Calculated properties

r2SCAN+D3 gives L10 PtHg a unit-cell volume (2 atoms) of 34.60 Å³ and a volume per atom of 17.30 Å³.
PBE+U gives the lithium cobalt niobium oxide Li3Co4NbO8 [C2/m, #12] a unit-cell volume (Z = 2) of 310.7 Å³.